Calculated properties

crystal	symmetry	case	method	transition level ε(2-/1-) measured from the VBM [eV]	transition level ε(2-/1-) measured down from the CBM [eV]
WYN3	No. 15	Cr at the W position	DD-RSH-CAM	2.12	1.62